DFT results

Formula & Space group & Theory & Width of the hyperbolic frequency range [eV] & Mean ε2 over 800–2500 nm (interband only, no Drude term) \\
\hline
Sc$_{2}$PdZn & P4/mmm & r²SCAN & 0.00 & 20 \\
Cu5Ga & P-62m & r²SCAN & 0.00 & 29 \\